Formula; Symmetry; Case; Theory; Remark; Result; experiment
Ca4GeP; P4/mmm; -; r2SCAN; -; calculated E_gap 0.00 eV; -
F2I2O6Sn; P21; temperature: 300 K; r2SCAN+rVV10; -; "phonon frequency below which 50% of the heat is carried for a grain size of 100 nm 50 cm^-1; phonon frequency below which 90% of the heat is carried for a grain size of 100 nm 211 cm^-1"; -
silicon dioxide; C2; -1.5% uniaxial deformation along [100]; PBEsol; -; "frequency of the lowest Γ-point optical mode (negative values denote imaginary frequencies) 44.44 cm^-1; mean clamped-ion dielectric constant 2.063; n_avg (long-wavelength limit, mean over directions) 1.436"; "unstrained SiO2 (amorphous): electronic permittivity = 2.098 (extrapolated from visible refractive index, refractive index dispersion); unstrained SiO2 (quartz, P3121): refractive index = 1.553 (at 589.3 nm, 293 K)"
double perovskite La2MgO6Pt; -; excess electron self-trapped as a small polaron; r2SCAN; -; "E_trap 0.91 eV; trap level below the conduction band edge 2.07 eV; strain energy of the distorted lattice 1.16 eV; migration barrier 0.49 eV"; -
FeGa2SnO6; P1; -; r2SCAN+U; -; "bandgap pressure coefficient αP 20.7 meV/GPa; calculated derivative of the band gap with respect to ln V -3.92 eV; calculated dE_g^dir/d ln V -3.99 eV; volume scaling exponent of the magnetic moment 0.00; bulk modulus 189 GPa"; -
ZnMnCr4S8; F-43m; at 600 K; r2SCAN; -; "size of cubic forces relative to harmonic forces in per cent for classical thermal motion 23; percentage contribution of four-phonon processes to the scattering of heat-carrying phonons 9; 100 × κC/(κP + κC) 4"; -
Ni15O28; P1; -; r2SCAN+U; -; "elastic constant C24 13.4 GPa; elastic constant C25 -7.8 GPa; elastic constant C26 -64.9 GPa; elastic constant C34 32.2 GPa; elastic constant C35 26.8 GPa; elastic constant C36 -28.4 GPa"; -
Fr4Br3Cl; Pm-3m; -; r2SCAN+rVV10; -; calculated E_gap 4.38 eV; -
potassium erbium bis(sulfate); P21/c; -; r2SCAN; -; "root-mean-square displacement of K along one axis at 298 K 0.152 Å; root-mean-square displacement of Er along one axis at 298 K 0.079 Å; root-mean-square displacement of S along one axis at 298 K 0.079 Å; root-mean-square displacement of O along one axis at 298 K 0.111 Å"; -
rock-salt CaSe; Fm-3m; As on Se's site; r2SCAN+rVV10 with HSE06 band edges; -; emission bandwidth at 300 K for electron capture by a center of charge 0 0.37 eV; -
LaSSb; P4/nmm; -; r2SCAN+rVV10; metallic, and in good metals electrons carry most of the heat; "Pugh's ratio B/G 1.63; longitudinal speed of sound 4.66 km/s; transverse sound velocity 2.70 km/s; mean sound velocity vm 3.00 km/s; TD 300 K; κ_min 0.63 W/(m K)"; -
B144BeO23; Cm; -; r2SCAN; -; net magnetization 0.00 μB per atom; -